DFT results

La2MnN3 (P1) | r²SCAN | volume per atom 15.3 Å³ per atom
monoclinic Ba$_{8}$In$_{8}$O$_{19}$ (Cm) | r²SCAN | K$_{0}$ 96 GPa
VTe (P4/nmm) | r2SCAN+rVV10 | ∂E$_{g}$/∂p -92.8 meV/GPa | calculated ∂E$_{g}$/∂(ln V) 2.12 eV | calculated hydrostatic deformation potential of the lowest direct gap (dE/d ln V) 1.79 eV | relative change in magnetic moment per unit volumetric strain, (dM/M)/(dV/V) 0.85 | bulk modulus B 22.8 GPa
rhombohedral VFeCo$_{2}$ (R$\bar{3}$m) | r²SCAN | orbital-resolved DOS at E$_{F}$ for V 3d (eV⁻¹ per V atom) 0.50 | orbital-resolved DOS at E$_{F}$ for Fe 3d (eV⁻¹ per Fe atom) 0.65 | orbital-resolved DOS at E$_{F}$ for Co 3d (eV⁻¹ per Co atom) 0.81
triclinic MgMnB$_{2}$O$_{5}$ (P$\bar{1}$), 600 K | r2SCAN+U | κ$_{L}$ along a in a single 100 nm grain 2.9 W/m-K | b-axis κ$_{ph}$ within one 100 nm crystallite 2.5 W/m-K | lattice thermal conductivity κ$_{L}$ of an individual 100 nm crystallite along the c axis 2.2 W/m-K
monoclinic zirconium oxide (P2$_{1}$/c), oxygen-site fluorine, Wyckoff position 4e at (0.43, 0.17, 0.66) | r2SCAN with HSE06 band edges (remark: further charges may be stable) | zero-phonon transition energy for hole capture by the q = 0 defect 4.80 eV | structural relaxation energy after a defect of charge 0 captures a hole 0.70 eV | average phonon energy for hole capture in charge state 0 69 meV | Huang–Rhys factor (lower bound) for hole capture in the 0 charge state 10.1 | classical nonradiative hole-trapping barrier (defect charge 0 before capture) 5.98 eV | PL peak position for radiative hole capture by the 0 charge state 4.10 eV
Co$_{2}$AlGe$_{2}$, thin (0001)-oriented layer, approximately 9 Å thick, indexed in the unit cell of the ordered structure | PBEsol | mean density of states in a window of roughly ±0.2 eV centred on E$_{F}$ 0.433 states/eV per atom
trigonal SrCo$_{2}$F$_{6}$ (P$\bar{3}$1m) | r2SCAN+U | elastic modulus c$_{11}$ 114 GPa | elastic modulus c$_{12}$ 66.9 GPa | elastic modulus c$_{13}$ 61.7 GPa | elastic modulus c$_{33}$ 82.8 GPa | elastic modulus c$_{44}$ 39.5 GPa | elastic modulus c$_{15}$ 11.1 GPa